compound  symmetry  functional  position of the lowest empty 4f level by r2SCAN+U [eV]  position of the highest filled 4f level by r2SCAN+U [eV]
orthorhombic europium(II) chloride fluoride  Pnma  r2SCAN+U, with Eu²⁺ and U = 5 eV  13.2  2.6
hexagonal CaEu₂H₆  P6̄2m  r2SCAN+U, with Eu²⁺ and U = 5 eV  11.2  1.0
rhombohedral europium(II) orthophosphate  R3̄m  r2SCAN+U, with Eu²⁺ and U = 5 eV  13.1  2.7
EuB2O3F2  Pnma  r2SCAN+U, with Eu²⁺ and U = 5 eV  13.4  2.4
rhombohedral Eu₂AlTaO₆  R3̄  r2SCAN+U, with Eu²⁺ and U = 5 eV  12.7  2.1
EuPt4Cu  P-6m2  r2SCAN+U, with Eu²⁺ and U = 5 eV  9.3  -0.8